Compound  Space group  Case  Theory  Remark  Result
Cs2TlBiF6  Fm-3m  -  r²SCAN  has imaginary modes  electronic part of the relative permittivity (εel) 2.74; RI 1.66; double refraction 0.000; reflectance in the transparent region below the gap 0.061; electronic polarizability 20.6 Å³ per formula unit; highest polar LO phonon frequency 381 cm^-1
VCr2Mn  Immm  -  r²SCAN  -  maximum ρλ over the transport axes 44.8 ×10⁻¹⁶ Ω m²
K3GaP2  Ibam  bands: hse06, direction: fastest, kelvin: 300, field: 100, length: 50, mass: 0.35  ensemble Monte Carlo (on r²SCAN's valleys corrected by HSE06, with an input set by hand)  with an input chosen by hand  peak electron drift velocity 0.89 10⁷ cm/s; field E at which electron vd reaches 90% of v_max 120 kV/cm; field Ep at the maximum of the electron velocity-field characteristic 160 kV/cm; (v_peak − vd(2E_peak))/v_peak for electrons 26 %; electron vd (100 kV/cm) 0.73 10⁷ cm/s; mean electron energy ⟨E⟩ (F = 100 kV/cm) 0.089 eV
VSe3  P21/m  T = 600 K  r²SCAN+rVV10  -  median heat-carrier speed in the least thermally conductive direction 1.1 km s⁻¹; median phonon lifetime (heat-carrying modes, minimum-κ direction) 18 ps
BaGeF6  R-3m  -  r²SCAN  has imaginary modes  lowest phonon frequency ω_min (imaginary shown as negative) -35 cm^-1; high-frequency edge of the phonon DOS 657 cm^-1; maximum ωLO(Γ) 654 cm^-1
argutite (GeO2)  -  V_O-As_Ge pair  r²SCAN  -  metastable transition level ε(3+/2+) measured from the VBM 0.62 eV; metastable transition level ε(2+/+) measured from the VBM 0.48 eV; metastable transition level ε(+/0) measured from the VBM 2.65 eV; metastable transition level ε(0/-) measured from the VBM 2.65 eV
Al7BN8  Cm  As_i defect  HSE  -  E_ZPL (hole capture, initial charge 0) 2.77 eV; avg. phonon energy (h⁺ capture at q = 0) 63 meV; PL peak position for radiative hole capture by the 0 charge state 1.57 eV
TiMnSb  P4/nmm  (001) surface, 18.1 Å film  GAM  -  surface energy σ 0.36 J/m^2
Cu2CdGeTeS3  Cm  -  HSE  -  calculated E_gap 1.20 eV
Hf10VSnSb4  I422  -  r²SCAN  -  E_form -0.48 eV atom⁻¹
amorphous 31.6In2O3-44.7SnO2-23.7SiO2 (mol%)  -  -  r²SCAN with HSE06's shift  a learned potential made the glass  index of refraction at 633 nm 1.971
Mg3Au2In  P4/mmm  -  LDA  -  wavenumber of the lowest-lying optical phonon at the Brillouin zone centre (negative if imaginary) 53.88 cm^-1